DFT results

formula	symmetry	method	result
Ca3BiP	No. 221	r2SCAN+rVV10 shifted to the HSE06 gap	linear absorption coefficient (direct transitions, 589 nm) 28 per μm; photovoltaic efficiency limit of a 0.5 μm film from direct optical transitions 18.8 %
Cs4PbSn3Cl12	Im-3m	r2SCAN+rVV10 shifted to the HSE06 gap	linear absorption coefficient (direct transitions, 589 nm) 6.3 per μm; photovoltaic efficiency limit of a 0.5 μm film from direct optical transitions 30.9 %
LuTa6Cl18	No. 148	r2SCAN+rVV10 shifted to the HSE06 gap	linear absorption coefficient (direct transitions, 589 nm) 1.3 per μm
K2NpTaO6	No. 225	r2SCAN shifted to the HSE06 gap	linear absorption coefficient (direct transitions, 589 nm) 0.00 per μm; photovoltaic efficiency limit of a 0.5 μm film from direct optical transitions 2.8 %
pyrite-type manganese disulfide	-	r2SCAN shifted to the HSE06 gap	linear absorption coefficient (direct transitions, 589 nm) 0.00 per μm; photovoltaic efficiency limit of a 0.5 μm film from direct optical transitions 13.0 %
K2BiIO6	Fm-3m	r2SCAN shifted to the HSE06 gap	linear absorption coefficient (direct transitions, 589 nm) 0.00 per μm; photovoltaic efficiency limit of a 0.5 μm film from direct optical transitions 0.8 %